Simulation summary

Cs2LiAmCl6 in Fm-3m, cubic was studied in r2SCAN+rVV10, where its electron effective mass equals 6.90 m_e. Within r2SCAN+rVV10 with HSE06 band edges, V_C in C17H16N2 in P-1, triclinic (site 2i at 0.15 0.85 0.67, in equilibrium with the phases into which the crystal would decompose) is found to have a formation energy with Fermi level in mid gap of 0.72 eV. Cu3Fe2(SeO3)6 in P21/c, monoclinic was studied in r2SCAN+U, where its nearest neighbours (Se–O) equals 1.68 Å, its nearest neighbours (Cu–O) equals 1.91 Å and its nearest neighbours (Fe–O) equals 1.98 Å. Ca23Ge4AsO32 in P1, triclinic was studied in r2SCAN (remark: the magnetic order is undecided), where its magnetic moment equals 0.02 μB/atom. Within G0W0 with spin-orbit coupling, Ba2HgTeO6 in C2/m, monoclinic is found to have a theoretical band gap of 2.43 eV. Within r2SCAN, cubic Lu2O3 (at 600 K) is found to have a frequency below which heat is carried (50%) of 47 cm-1 and a frequency below which heat is carried (90%) of 120 cm-1. Sr3In11 in Immm, orthorhombic was studied in r2SCAN, where its bulk modulus equals 40 GPa. Ti-Ba-Si-Bi-O glass (cation ratio Ti:Ba:Si:Bi = 62:19:12:7) was studied in r2SCAN+rVV10 (remark: a learned potential made the glass), where its density equals 4.48 g/cm³. La4Ni3Ru in Pmm2, orthorhombic was studied in r2SCAN, where its reflectance (450 nm) equals 59 %, its reflectance (550 nm) equals 61 %, its reflectance (633 nm) equals 61 % and its reflectance (650 nm) equals 61 %. Within HSE06, a configurationally random alloy of CuScxGa1−xO2 (x = 0.733) in R-3m, rhombohedral is found to have a theoretical band gap of 3.41 eV. Within r2SCAN, MgNiPd14 in Amm2, orthorhombic is found to have a site moments (Ni) of 1.19 μB. Within r2SCAN, BaSm2FeS5 in I4/mcm, tetragonal (remark: 4f levels left out) is found to have an energy above hull of 30 meV/atom, a density of 5.30 g/cm³ and a net moment without 4f moments of 0.00 μB per formula unit. V_Cs in CsK2Ho(PO4)2 in P-3m1, trigonal (in the growth that favours it most) was studied in r2SCAN with HSE06 band edges (remark: further charges may be stable), where its formation energy with Fermi level in mid gap equals -0.28 eV. La2PdPt3Al4 in P-4m2, tetragonal was studied in r2SCAN, where its states at Fermi level with spin-orbit coupling equals 0.64 per eV per atom. Within r2SCAN, WRh6Sn in P4/mmm is found to have a wavelength (dip in reflectance) of 410 nm and a reflectance (dip in reflectance) of 64 %. Fr3LaNb2O8 in P-3m1, trigonal was studied in r2SCAN, where its formation energy equals -2.78 eV/atom.